Calculations on orthorhombic ZnBeTe$_{2}$ (Pmn2$_{1}$, orthorhombic) with r2SCAN+rVV10 yield an average on-site IFC (Zn) of 96 N/m, an average on-site IFC (Be) of 97 N/m and an average on-site IFC (Te) of 137 N/m.
With r²SCAN, we obtain for tetragonal Na$_{2}$CaV$_{4}$O$_{12}$ (P4/nbm, tetragonal) an average on-site IFC (Na) of 45 N/m, an average on-site IFC (Ca) of 107 N/m, an average on-site IFC (V) of 778 N/m and an average on-site IFC (O) of 258 N/m.
Calculations on huntite-type gadolinium aluminum borate with r²SCAN yield an average on-site IFC (Gd) of 222 N/m, an average on-site IFC (Al) of 314 N/m, an average on-site IFC (B) of 640 N/m and an average on-site IFC (O) of 377 N/m.
Calculations on SrTi4(PO4)6 (R-3) with r²SCAN yield an average on-site IFC (Sr) of 95 N/m, an average on-site IFC (Ti) of 390 N/m, an average on-site IFC (P) of 979 N/m and an average on-site IFC (O) of 350 N/m.
With r2SCAN+rVV10, we obtain for orthorhombic CsTmCdTe$_{3}$ (Cmcm, orthorhombic) an average on-site IFC (Cs) of 24 N/m, an average on-site IFC (Tm) of 85 N/m, an average on-site IFC (Cd) of 86 N/m and an average on-site IFC (Te) of 84 N/m.
Calculations on β-strontium aluminate (P6$_{3}$, hexagonal) with r²SCAN yield an average on-site IFC (Sr) of 103 N/m, an average on-site IFC (Al) of 475 N/m and an average on-site IFC (O) of 272 N/m.
Calculations on L12 Mn3Rh (Pm-3m) with r²SCAN yield an average on-site IFC (Mn) of 125 N/m and an average on-site IFC (Rh) of 142 N/m.
Calculations on rhombohedral BaSb$_{2}$B$_{2}$O$_{7}$ (R32, rhombohedral) with r²SCAN yield an average on-site IFC (Ba) of 70 N/m, an average on-site IFC (Sb) of 387 N/m, an average on-site IFC (B) of 428 N/m and an average on-site IFC (O) of 292 N/m.
Calculations on monoclinic Y$_{2}$O(CN$_{2}$)$_{2}$ (C2/c, monoclinic) with r²SCAN yield an average on-site IFC (Y) of 186 N/m, an average on-site IFC (C) of 885 N/m, an average on-site IFC (O) of 167 N/m and an average on-site IFC (N) of 500 N/m.
With r2SCAN+rVV10, we obtain for triclinic CuGaBrCl$_{3}$ (P1, triclinic) an average on-site IFC (Cu) of 49 N/m, an average on-site IFC (Ga) of 216 N/m, an average on-site IFC (Br) of 94 N/m and an average on-site IFC (Cl) of 97 N/m.
With r²SCAN, we obtain for orthorhombic dicalcium plumbide (Pnma, orthorhombic) an average on-site IFC (Ca) of 53 N/m and an average on-site IFC (Pb) of 66 N/m.
With r²SCAN, we obtain for cubic LiSr$_{2}$(CN$_{2}$)Br$_{3}$ (Fd$\bar{3}$m, cubic) an average on-site IFC (Li) of 16 N/m, an average on-site IFC (Sr) of 86 N/m, an average on-site IFC (C) of 887 N/m, an average on-site IFC (N) of 501 N/m and an average on-site IFC (Br) of 38 N/m.
With r²SCAN, we obtain for tetragonal Y$_{5}$Ni$_{2}$Bi (I4/mcm, tetragonal) an average on-site IFC (Y) of 73 N/m, an average on-site IFC (Ni) of 53 N/m and an average on-site IFC (Bi) of 83 N/m.
Calculations on orthorhombic LiSmEu$_{2}$O$_{4}$ (Pnma, orthorhombic) with r²SCAN yield an average on-site IFC (Li) of 104 N/m, an average on-site IFC (Sm) of 220 N/m, an average on-site IFC (Eu) of 112 N/m and an average on-site IFC (O) of 111 N/m.
With r2SCAN+U, we obtain for monoclinic CaV$_{2}$O$_{4}$ (P2$_{1}$/c, monoclinic) an average on-site IFC (Ca) of 152 N/m, an average on-site IFC (V) of 299 N/m and an average on-site IFC (O) of 198 N/m.
Calculations on YPdGa (Pnma) with r²SCAN yield an average on-site IFC (Y) of 91 N/m, an average on-site IFC (Pd) of 89 N/m and an average on-site IFC (Ga) of 101 N/m.